At the r2SCAN+rVV10 level, BiK in Cmcm shows an energy of formation of -0.45 eV/atom.

According to r2SCAN+rVV10, CaSnO4H2 in P21/c has a density of 4.58 g/cm³ and a cohesive energy of 4.72 eV/atom.